Calculated properties

| Crystal | Space group | Theory | Remark | Result |
|---|---|---|---|---|
| monoclinic intermetallic Ba2Sr3Ca2 | #12 | r²SCAN | - | C44 12.6 GPa; C55 9.0 GPa; C66 12.7 GPa; C15 4.9 GPa; C25 -0.7 GPa; C35 -4.6 GPa |
| monoclinic copper indium telluride CuIn2Te4 | #12 | r2SCAN+rVV10 | - | C44 17.6 GPa; C55 17.6 GPa; C66 9.9 GPa; C15 -14.0 GPa; C25 -2.6 GPa; C35 -18.9 GPa |
| monoclinic silver tungsten oxide AgWO4 | #13 | r²SCAN | elastically unstable | C11 146 GPa; C12 74.2 GPa; C13 100 GPa; C22 120 GPa; C23 74.5 GPa; C33 259 GPa |
| tetragonal intermetallic YCu2Zn2 | #139 | r²SCAN | - | C11 122 GPa; C12 72.5 GPa; C13 90.1 GPa; C33 128 GPa; C44 39.3 GPa; C66 38.7 GPa |
| tetragonal Pt2LaGeSi | #129 | r²SCAN | - | C11 218 GPa; C12 84.8 GPa; C13 125 GPa; C33 202 GPa; C44 63.5 GPa; C66 25.4 GPa |
| cotunnite HfO2 | - | r²SCAN | - | C44 60.5 GPa; C55 92.7 GPa; C66 144 GPa |
| orthorhombic Zr3GeB | #63 | r²SCAN | - | C11 215 GPa; C12 120 GPa; C13 79.4 GPa; C22 145 GPa; C23 90.3 GPa; C33 277 GPa |
| triclinic iron oxide Fe13O15 | #2 | r2SCAN+U | - | C11 249 GPa; C12 110 GPa; C13 109 GPa; C22 241 GPa; C23 111 GPa; C33 245 GPa |
| CrGe | Amm2 | r²SCAN | - | C11 215 GPa; C12 30.6 GPa; C13 34.4 GPa; C22 161 GPa; C23 24.8 GPa; C33 192 GPa |
| monoclinic tantalum niobium nickel phosphide TaNbNiP | #11 | r²SCAN | - | C11 399 GPa; C12 165 GPa; C13 154 GPa; C22 401 GPa; C23 172 GPa; C33 355 GPa |
| triclinic tin phosphide SnP15 | #2 | r2SCAN+rVV10 | - | C11 40.9 GPa; C12 17.1 GPa; C13 9.1 GPa; C22 148 GPa; C23 10.2 GPa; C33 35.4 GPa |
| tetragonal yttrium scandium gallium nitride YSc2GaN | #123 | r²SCAN | - | C11 228 GPa; C12 60.9 GPa; C13 41.2 GPa; C33 237 GPa; C44 71.6 GPa; C66 94.8 GPa |
| NiPt3Al4 | R3 | r²SCAN | - | C15 -0.3 GPa |
| monoclinic barium zinc bismuth arsenide Ba2ZnBiAs | #11 | r2SCAN+rVV10 | - | C11 40.2 GPa; C12 16.4 GPa; C13 20.5 GPa; C22 75.2 GPa; C23 21.7 GPa; C33 49.7 GPa |
| Y3Ag2In4 | C2/m | r²SCAN | - | C44 44.6 GPa; C55 32.9 GPa; C66 40.9 GPa; C15 -14.1 GPa; C25 -3.9 GPa; C35 -9.8 GPa |
| Mn(SO2)2(AsF6)2 | Fdd2 | r2SCAN+U and HSE06 | - | C44 7.1 GPa; C55 6.8 GPa; C66 10.0 GPa |
| triclinic strontium palladium oxide Sr4Pd4O11 | #1 | r²SCAN | - | C45 10.3 GPa; C46 -4.4 GPa; C56 5.5 GPa |
| orthorhombic barium indium antimonide Ba3In2Sb4 | #58 | r2SCAN+rVV10 | - | C11 36.4 GPa; C12 20.1 GPa; C13 22.0 GPa; C22 64.6 GPa; C23 29.6 GPa; C33 65.7 GPa |
| monoclinic intermetallic GaAl | #12 | r²SCAN | - | C11 97.2 GPa; C12 66.4 GPa; C13 61.5 GPa; C22 89.9 GPa; C23 62.7 GPa; C33 93.5 GPa |
| monoclinic MnFe2P3O12 | #15 | r2SCAN+U | - | C46 9.6 GPa |
| triclinic C26H29HgNO3 | #1 | r2SCAN+rVV10 | - | C24 -1.1 GPa; C25 -0.6 GPa; C26 2.2 GPa; C34 -1.8 GPa; C35 4.7 GPa; C36 -1.5 GPa |
| tetragonal CeNI | #129 | r2SCAN+rVV10 | - | C11 138 GPa; C12 33.4 GPa; C13 16.0 GPa; C33 30.3 GPa; C44 14.1 GPa; C66 58.8 GPa |
| CaSc2AlO | P4/mmm | r²SCAN | - | C11 163 GPa; C12 74.0 GPa; C13 37.0 GPa; C33 170 GPa; C44 64.8 GPa; C66 79.1 GPa |
| rhombohedral gallium rhodium fluoride GaRhF6 | #148 | r²SCAN | - | C11 97.4 GPa; C12 2.7 GPa; C13 47.7 GPa; C33 128 GPa; C44 70.8 GPa; C14 -32.1 GPa |